Simulation summary

When Na2ZnSnSe3S (space group Cm) is calculated with r2SCAN, the highest Γ-point phonon frequency of the simulation cell is 319.6 cm^-1 and the formation energy referenced to the I-42m phases of Na2ZnSnS4 and Na2ZnSnSe4 is 2.018 meV per atom.
We ran r2SCAN on Ca4BiTeSBr (space group I-4m2) and found that its highest Γ-point phonon frequency of the simulation cell is 217.1 cm^-1 and its formation energy referenced to the I4/mmm phases of Ca4BiTe2Br and Ca4BiS2Br is 3.514 meV per atom.
When GaAl3P2NAs (space group Pm) is calculated with r2SCAN, the highest Γ-point phonon frequency of the simulation cell is 613.1 cm^-1 and the formation energy referenced to the Pm phases of GaAl3N3As and GaAl3P3As is 115.1 meV per atom.
We ran rVV10 on Sn2SO2 (space group Cm) and found that its highest Γ-point phonon frequency of the simulation cell is 570.7 cm^-1.
We ran PBEsol on ordered Si0.5Ge0.5 (space group Imm2) and found that its highest Γ-point phonon frequency of the simulation cell is 465.4 cm^-1.
We ran PBEsol on Cu2ZnSnSe4 (space group Pmn21) and found that its highest Γ-point phonon frequency of the simulation cell is 227.9 cm^-1.
We ran MACE-MPA-0 (machine-learned potential) on YBi3O4Se2 (space group Amm2) and found that its highest Γ-point phonon frequency of the simulation cell is 504.4 cm^-1 and its formation energy referenced to the I4/mmm phases of Bi2O2Se and Y2O2Se is 13.91 meV per atom.
We ran PET-OMat-S (machine-learned potential) on ordered Cs0.5Rb1.5NiO2 (space group Amm2) and found that its highest Γ-point phonon frequency of the simulation cell is 767.9 cm^-1 and its formation energy referenced to the I4/mmm phases of Cs2NiO2 and Rb2NiO2 is 6.329 meV per atom.